Compound & Space group & System & Method & Remark & Result \\
\hline
MgCrO4·5H2O & P-1 & - & r²SCAN+rVV10 and r²SCAN & - & electron–LO-phonon coupling constant αe 14.3; hole Fröhlich parameter αh 12.2; mean longitudinal optical phonon energy 68 meV \\
Sc2ZrC2Bi2 & R3m & - & r²SCAN+D4 & - & modulus of rigidity 33 GPa; elastic modulus (E) 84 GPa \\
Lu2CCl2 & R-3m & at 1 GPa & r²SCAN+D3(BJ) & doubtful & mh* (harmonic average over directions) 0.957 mₑ \\
TiIn2 & I41/amd & - & r²SCAN & - & formation enthalpy -0.17 eV atom⁻¹ \\
MgAsP & C222 & +2.25% shear strain between [001] and [010] & AK13 & - & optical absorption threshold at 10 per micron 2.876 eV; reflectance at 589 nm 25.92 %; n(589 nm) 3.074; extinction coefficient at 589 nm 0.007; n(193 nm) 1.966; extinction coefficient at 193 nm 2.197 \\
Sc4InGaO & Cmcm & - & r²SCAN & - & dNN(Sc–O) 2.13 Å; dNN(Sc–Ga) 2.91 Å; dNN(Sc–In) 2.95 Å \\
WMoNi2 & Pm & - & r²SCAN & - & EFG Vzz (W) -7.66 ×10²¹ V/m²; η of the EFG at W 0.65; EFG Vzz (Mo) 5.56 ×10²¹ V/m²; η of the EFG at Mo 0.89; magnitude of e²qQ/h at the Mo site 2.96 MHz; highest-frequency Mo NQR line 0.797 MHz \\
BaSrAu & P3m1 & - & r²SCAN+rVV10 & - & formation enthalpy -0.49 eV atom⁻¹ \\
Hf2Au2Al & Cmmm & - & r²SCAN & - & absorption cross section per particle volume (C_abs/V) for a small sphere immersed in water, 400 to 700 nm 17 μm²/μm³; absorption cross section per particle volume (C_abs/V) for a small sphere immersed in water, 700 to 1350 nm 5.8 μm²/μm³ \\
HgSnBi2 & R-3m & - & r²SCAN+rVV10 & - & dNN(Hg–Bi) 3.09 Å; dNN(Sn–Bi) 3.11 Å \\
ScHfNi2 & Amm2 & - & r²SCAN & - & B0 130 GPa \\
alpha-Al2O3 & R-3c & interstitial Zn, in the growth that favours it most & r²SCAN with HSE06 band edges & further charges may be stable & formation energy (EF = Eg/2) 5.42 eV \\